First-principles data

formula	symmetry	functional	result
BrCuO2Sr2	No. 166	DFT-PBEsol	lowest optical-branch frequency at the BZ center (negative for an imaginary mode) 56.36 cm^-1; orientation-averaged linear thermal expansion coefficient αL(300 K) 11.39 ×10⁻⁶ K⁻¹; thermodynamic Grüneisen parameter γth at 300 K 1.088; Cp at 300 K 133.62 J/(mol K); S(298.15 K) 194.46 J/(mol K)
AgAl3Ga2	No. 12	DFT (r2SCAN)	energy above the convex hull 77 meV atom⁻¹; cohesive energy Ec 3.16 eV per atom; Fermi-level density of states 0.38 per eV per atom; unrenormalised electronic heat capacity coefficient 5.46 mJ/(mol K²); density ρ 5.50 g/cm^3
LaOsSi3	No. 107	DFT (r2SCAN)	energy above the convex hull 3 meV atom⁻¹; cohesive energy Ec 5.88 eV per atom; Fermi-level density of states 0.37 per eV per atom; unrenormalised electronic heat capacity coefficient 4.35 mJ/(mol K²); density ρ 7.48 g/cm^3; formation energy with SOC -0.662 eV per atom
Ca5Pd2In	I4/mcm	DFT (r2SCAN)	energy above the convex hull 0.0 meV atom⁻¹; cohesive energy Ec 3.22 eV per atom; Fermi-level density of states 0.28 per eV per atom; unrenormalised electronic heat capacity coefficient 5.28 mJ/(mol K²); density ρ 3.88 g/cm^3